We ran DFT (PBEsol) on Al2 As5 In3 in Imm2 and found that its unit-cell volume is 517.0 Å³ and its number of atoms in the cell is 20. When Ga1 In2 N4 Y1 in Pm is calculated with r2SCAN meta-GGA, the volume of the conventional unit cell (Z = 1) is 120.4 Å³. We ran DFT (PBEsol) on Be1 Cd5 S3 Se3 in P3m1 and found that its conventional cell volume (12 atoms) is 293.7 Å³. We ran DFT (PBEsol) on As4 La1 Mg4 Na1 in P2/m and found that its volume of the unit cell is 236.6 Å³ and its number of atoms in the cell is 10. When B1 Si1 Y1 in P-6m2 is calculated with r2SCAN meta-GGA, the unit cell volume (3 atoms) is 45.24 Å³. We ran DFT (PBEsol) on Ca1 Ni4 Sr7 in P1 and found that its cell volume is 402.5 Å³ and its number of atoms in the cell is 12. When Lu1 Nb1 O8 Si2 in I-4m2 is calculated with DFT (PBEsol), the volume of the conventional unit cell (24 atoms) is 257.5 Å³. When Cd1 F6 Li1 Ni1 in P-31c is calculated with PBE+U, the unit cell volume (18 atoms) is 221.6 Å³. When Si2 V5 W1 in Pmn2<sub>1</sub> is calculated with r2SCAN meta-GGA, the volume of the conventional unit cell is 209.8 Å³ and the number of formula units Z is 2. When Cd1 Cl1 S2 Sb1 in Pnma is calculated with HSE06+D3, the unit-cell volume is 448.4 Å³, the number of atoms in the cell is 20 and the volume per atom is 22.42 Å³. We ran r2SCAN meta-GGA on Al1 Ga5 Y1 in P4/mmm and found that its cell volume is 135.5 Å³, its number of formula units Z is 1 and its volume per atom is 19.36 Å³. We ran r2SCAN meta-GGA on Li1 S2 Sb1 in P4/mmm and found that its unit-cell volume (Z = 1) is 79.41 Å³.